Bi2Te3 (P-3m1) by DFT-PBE → cell volume 189.7 Å³, number of formula units Z 1, volume per atom 37.93 Å³